- Ca2PdCuAl4 in Amm2: GGA-PBEsol mean density of states in a window of roughly ±0.2 eV centred on E$_F$ 0.401 states/eV per atom, shear modulus (VRH average) 41.82 GPa, polycrystalline Young's modulus (Hill) 102.7 GPa, Voigt-Reuss-Hill Poisson ratio ν$_{VRH}$ 0.228, polycrystalline longitudinal elastic wave velocity v$_l$ 5.505 km/s, aggregate shear-wave velocity V$_S$ 3.268 km/s